Calculated properties

At the DFT-r2SCAN level, Ba2V2OSe2F2 in I4/mmm (remark: without LO-TO splitting) shows a highest phonon wavenumber at q = 0 (without LO–TO splitting) of 428 cm^-1.

According to DFT-HSE06, BaRh2Si in R-3m (remark: without LO-TO splitting) has a highest phonon wavenumber at q = 0 (without LO–TO splitting) of 313 cm^-1.

According to DFT-r2SCAN, BiGaCr2S6 in P2_1/m has a closest Ga–S contact distance of 2.24 Å, a closest Cr–S contact distance of 2.38 Å and a closest Bi–S contact distance of 2.62 Å.

According to DFT-HSE06, a silver thioaluminate(11-20) slab in R-3m (slab thickness = 12.3 Å) (remark: doubtful: it includes the strain energy of another functional's geometry) has a γ_surf of 0.5 J m-2.

According to r2SCAN+U, SrCuNi2F8 in Cmmm has a m*_DOS (electrons) of 21 m_0, a conduction-band effective DOS at 300 K of 2.4e+21 cm^-3, an energy separation to the next conduction band of the same spin of 2.56 eV, a mh of 9.0 m_0, a DOS effective mass m*_DOS (holes) of 13 m_0 and an effective density of states for holes at T = 300 K of 1.2e+21 cm^-3.

According to optB88-vdW, ordered CuGa0.5Al0.5O2 in P-3m1 (+1.6% equibiaxial strain in (0001)) has a cell volume per atom of 11 A^3/atom.

According to r2SCAN+rVV10, a ZnAl2Se2S2(10-1) slab in C2 has a γ_surf of 0.8 J m-2.

According to DFT-HSE06, TiRhCuGa in F-43m (under biaxial strain of +2.4% in the (111) plane, other dimensions fixed) has a calculated band-gap energy of 0.0 eV.

At the r2SCAN with HSE06 band edges level, fluorine substituting for oxygen in trirutile-type magnesium ditantalate (Wyckoff 8j, (x, y, z) = (0.3, 0.3, 0.32), defect E_f minimized over growth conditions) (remark: further charges may be stable) shows a defect formation energy at mid-gap of -1.08 eV.

According to DFT-HSE06, ScIn3S6 in R3 has a calculated smallest direct band-gap energy Eg,dir of 2.43 eV and a calculated band gap including spin-orbit coupling of 2.30 eV.

According to r2SCAN+rVV10, face-centered cubic Al(111) grown on rhombohedral SrSn2As2(0001) has an ideal work of separation (W_sep) of 0.655 J m-2, a minimum atom–atom distance between film and substrate of 2.81 Å and a contact potential difference of 0.333 eV.

At the HSE06 + spin-orbit coupling level, holes in beta-GaO(OH) in Pmn21 shows a maximum power factor per unit relaxation time (PF/τ) at 300 K of 18 ×10¹⁰ W/(m K² s), a maximum power factor per unit relaxation time (PF/τ) at 600 K of 39 ×10¹⁰ W/(m K² s) and a maximum power factor per unit relaxation time (PF/τ) at 900 K of 59 ×10¹⁰ W/(m K² s).

At the DFT-HSE06 level, Ni6S5 in Cmc2_1 shows a magnitude of the largest Ni magnetic moment within atomic spheres of 1.28 Bohr magnetons.

According to r2SCAN+rVV10, F-43m CdTe(110) on Fm-3m Na2Se(110) has an ideal work of separation (W_sep) of 0.76 J m-2, a minimum atom–atom distance between film and substrate of 2.72 Å and an interface dipole barrier of 1.38 eV.

At the HSE06+D3(BJ) level, VHfNbS6 in R3 shows a maximum spin magnetic moment on a single atom of 1.754 Bohr magnetons.

According to r2SCAN+rVV10, rhombohedral MoS2(0001) grown on orthorhombic AlGaN2(100) [wurtzite (11-20)] has an ideal work of separation (W_sep) of 0.381 J m-2, a minimum atom–atom distance between film and substrate of 2.90 Å and an interface dipole barrier of -0.187 eV.

According to DFT-r2SCAN, ZrTiO4 in P2/c has an average QTAIM atomic volume of Zr of 9.8 Å3, an average QTAIM atomic volume of Ti of 6.9 Å3 and an average QTAIM atomic volume of O of 11.7 Å3.

At the DFT-r2SCAN level, SrPtUO6 in P-31c shows an electron occupation of the 2p subshell per oxygen atom of 4.7 and a centroid of the occupied O 2p PDOS (E_VBM = 0) of -3.09 eV.

According to r2SCAN+rVV10 with HSE06 band edges, nitrogen substituting for tellurium in ordered CuGa0.5Al0.5Te2 in I-4 has an acceptor level (0/−) above Ev of 0.04 eV and an acceptor level (0/−) below Ec of 1.55 eV.

At the DFT-PBEsol level, Ga6N2P2SbAs in P1 shows a lowest optical phonon frequency at Γ (imaginary shown as negative) of 67.61 cm^-1.

At the DFT-r2SCAN level, Rb2NaCmF6 in I4/m shows an abs(ms) on Cm (SOC) of 6.17 Bohr magnetons and a total spin mag. moment incl. SO coupling of 6.83 μB per formula unit.

At the DFT-r2SCAN level, ordered Sr0.5Ca0.5Pd2In in P-6m2 shows a Sr-site Vzz of -6.90 ×10²¹ V/m², a Sr quadrupolar asymmetry parameter ηQ of 0.00, a Sr NQCC (absolute value) of 50.9 MHz, a highest zero-field quadrupole resonance frequency of the Sr nuclei of 8.49 MHz, a Ca-site Vzz of -2.48 ×10²¹ V/m² and a Ca quadrupolar asymmetry parameter ηQ of 0.00.

According to HSE06 + spin-orbit coupling, holes in Mg2TiTa2N6 in C2/m has a thermoelectric power at 900 K and a carrier density of 1e+18 cm⁻³ of 699 μV K⁻¹, a thermoelectric power at 900 K and a carrier density of 1e+19 cm⁻³ of 501 μV K⁻¹, a thermoelectric power at 900 K and a carrier density of 1e+20 cm⁻³ of 312 μV K⁻¹ and a thermoelectric power at 900 K and a carrier density of 1e+21 cm⁻³ of 153 μV K⁻¹.

According to rMS-RPBEl, Cs2SeF2Br2Cl2 in Fmmm has an effective mass of electrons of 1.55 m_0.